Calculated properties

[hybrid DFT (HSE06)] Sr2YTaO6 (P2_1/c), O vacancy (V_O), 4e site (0.18, 0.02, 0.27) (remark: further charges may be stable): E(+2/+1) - E_VBM = 3.54 eV, E_CBM - E(+2/+1) = 1.93 eV, E(+1/0) - E_VBM = 4.42 eV, E_CBM - E(+1/0) = 1.05 eV